C₄H₁₄N₂O₁₀Te₂V₂ in P1̄, triclinic by r²SCAN+U+rVV10 -> elastic constant (C11) 65.1 GPa, elastic constant (C12) 21.0 GPa, elastic constant (C13) 15.8 GPa, elastic constant (C22) 47.5 GPa, elastic constant (C23) 26.3 GPa, elastic constant (C33) 33.7 GPa
zinc molybdenum oxide (ZnMoO₄) in P2₁/c, monoclinic by r2SCAN -> elastic constant (C46) -1.3 GPa
intermetallic TbNiAl₄ in Cmcm, orthorhombic by r2SCAN -> elastic constant (C44) 56.9 GPa, elastic constant (C55) 90.0 GPa, elastic constant (C66) 74.2 GPa
gold iridium sulfide (AuIrS₄) in P2/m, monoclinic by r2SCAN -> elastic constant (C11) 111 GPa, elastic constant (C12) 54.7 GPa, elastic constant (C13) 12.9 GPa, elastic constant (C22) 220 GPa, elastic constant (C23) 40.4 GPa, elastic constant (C33) 129 GPa
strontium calcium iridium oxide (Sr₇CaIr₂O₁₂) in R32, rhombohedral by r2SCAN -> elastic constant (C11) 164 GPa, elastic constant (C12) 81.1 GPa, elastic constant (C13) 67.8 GPa, elastic constant (C33) 232 GPa, elastic constant (C44) 63.4 GPa, elastic constant (C14) 5.3 GPa
Pd5Cu4Ag in P4/mmm by r2SCAN -> elastic constant (C11) 187 GPa, elastic constant (C12) 148 GPa, elastic constant (C13) 154 GPa, elastic constant (C33) 181 GPa, elastic constant (C44) 95.4 GPa, elastic constant (C66) 86.8 GPa
Y₂Ti₂Ge₂N in I4/mmm, tetragonal by r2SCAN -> elastic constant (C44) 58.2 GPa
RbAlP2S7 in C2 by r²SCAN+rVV10 -> elastic constant (C44) 5.5 GPa, elastic constant (C55) 9.4 GPa, elastic constant (C66) 25.7 GPa, elastic constant (C15) 2.6 GPa, elastic constant (C25) -3.1 GPa, elastic constant (C35) 0.0 GPa
Ca2AgIn8 in P4/mmm by r2SCAN -> elastic constant (C11) 75.3 GPa, elastic constant (C12) 23.4 GPa, elastic constant (C13) 36.5 GPa, elastic constant (C33) 66.7 GPa, elastic constant (C44) 22.1 GPa, elastic constant (C66) 16.3 GPa
Cu₂(CH₄N₂S)(CN)₂ in P2₁, monoclinic by r2SCAN -> elastic constant (C44) 16.3 GPa, elastic constant (C55) 7.3 GPa, elastic constant (C66) 5.4 GPa, elastic constant (C15) -1.9 GPa, elastic constant (C25) -2.8 GPa, elastic constant (C35) -3.5 GPa
Li₂Sn(OH)₆·2H₂O in P2₁/c, monoclinic by r2SCAN -> elastic constant (C46) -3.2 GPa
MgCdSnO4 in Imma by r2SCAN -> elastic constant (C44) 77.6 GPa, elastic constant (C55) 64.9 GPa, elastic constant (C66) 31.2 GPa